Calculations on Ca2MgRhO6 (P21/c) with r2SCAN yield a magnetic moment of 0.00 μB/formula unit. Calculations on Mg9(CN2)7(OH)2F2 (P-3m1) with r2SCAN+rVV10 yield a total spin moment per formula unit of 0.00 μB. With r2SCAN+rVV10, we obtain for monoclinic In1 S2 Sb1 (No. 6) a net magnetic moment of 0.00 μB per formula unit. Calculations on triclinic Na2Mg(SeO4)2·2H2O (No. 2) with r2SCAN+rVV10 yield a magnetic moment of 0.00 μB per formula unit.